Pd7SnP2 (space group Fmmm), Zn substituting for Pd (12-fold site), 1 in 21 by optPBE-vdW => electronic DOS in a window of about ±0.4 eV centered on the Fermi energy 0.507 states/eV per atom
α-SnO (space group P4/nmm), interstitial Cu, in the growth that favours it most by r2SCAN+rVV10 with HSE06 band edges => formation energy at the VBM for charge state +1 1.71 eV, formation energy at the VBM for charge state 0 1.97 eV